1. SrCa₆Ir (C2/c): r²SCAN ΔE_hull 21 meV atom⁻¹, cohesive energy 2.84 eV/atom, crystallographic density Dx 2.66 g/cm³, ΔEf with SOC -0.143 eV/atom
2. Mg₄ZnO₅ (C2/m): r²SCAN ΔEf -2.69 eV/atom
3. CaTiWO6 (P-31c): r²SCAN principal component of the electric field gradient at the calcium site -0.60 ×10²¹ V/m², (Vxx − Vyy)/Vzz at the Ca site 0.00, abs(CQ) for Ca 0.593 MHz, maximum calcium nuclear quadrupole resonance (NQR) frequency 0.127 MHz, principal component of the electric field gradient at the titanium site 0.142 ×10²¹ V/m², (Vxx − Vyy)/Vzz at the Ti site 0.00
4. Al on an InP(100) substrate: r²SCAN interfacial energy 0.538 J/m2
5. Pb₄H₆Cl₁₀Si₄ (P1̄), -2.4% uniaxial strain along [100]: r²SCAN+D3(BJ) a-axis lattice constant 6.636 angstrom, cell length b 9.596 angstrom, unit-cell edge length c 9.833 angstrom, crystallographic density Dx 3.578 g/cm³, mean distance to the closest neighbouring atom 1.935 angstrom, shortest Pb nearest-neighbour distance 1.763 angstrom
6. hcp palladium (P6₃/mmc): r²SCAN ρλ product along the least favorable axis 6.31 ×10⁻¹⁶ Ω m², spin polarization of the current -14 %
7. Ca₂Au₃Si (R3̄m): r²SCAN phonon-limited in-plane resistivity ρab at room temperature 21.34 μΩ·cm, c-axis resistivity due to electron-phonon scattering at room temperature 16.03 μΩ·cm, electron-phonon coupling parameter 0.493, electronic mean free path ℓ at room temperature 7.628 nm
8. C10H6BrNO2 (P-1): r²SCAN+rVV10 dE_g/dP -130 meV/GPa, computed hydrostatic deformation potential of the gap (dE_g/dlnV) 1.50 eV, computed volume deformation potential of the minimum direct band gap 1.33 eV, bulk modulus 11.6 GPa
9. monoclinic zirconium oxide (P2₁/c), Mg(Zr)-N(O) complex: PBE0 (remark: the host may rearrange around N_O(+3)) association energy ((Mg(Zr)-N(O))³⁺ formed from Mg(Zr)⁰ + N(O)³⁺, positive = bound) 3.41 eV, association energy ((Mg(Zr)-N(O))¹⁺ formed from Mg(Zr)²⁻ + N(O)³⁺, positive = bound) 2.58 eV
10. Co₃Sn₄ (R3̄m): r²SCAN N(EF) with SOC 0.40 per eV per atom
11. VCr₂Mn (Immm): r²SCAN principal component of the electric field gradient at the vanadium site -1.96 ×10²¹ V/m², (Vxx − Vyy)/Vzz at the V site 0.48, abs(CQ) for V 2.47 MHz, maximum vanadium nuclear quadrupole resonance (NQR) frequency 0.517 MHz, principal component of the electric field gradient at the chromium site 0.15 ×10²¹ V/m², (Vxx − Vyy)/Vzz at the Cr site 0.18
12. Ti₄Al₂CN (P3̄1m), at 15 GPa: r²SCAN relative change in volume ΔV/V0 -7.796 %
13. SrPd₄Ge₁₂ (Im3̄): r²SCAN absorption cross section per unit volume of a small sphere in water from 400 to 700 nm 13 μm²/μm³, absorption cross section per unit volume of a small sphere in water from 700 to 1350 nm 4.4 μm²/μm³
14. KYCu₂O₄ (P4/mmm), at 600 K: r²SCAN 3rd-order/2nd-order force ratio in percent for thermal displacements with classical statistics 27, percentage of the inverse lifetime of heat-carrying phonons due to four-phonon collisions 14, coherence contribution to lattice thermal conductivity in percent 9
15. Sc₂Ni₆Si (0001) surface (P3̄m1), 21.2 Å film: HSE06 computed energy gap 0.00 eV
16. MoMnGe (I4/mmm): r²SCAN mean ε2 over 800–2500 nm (interband only, no Drude term) 41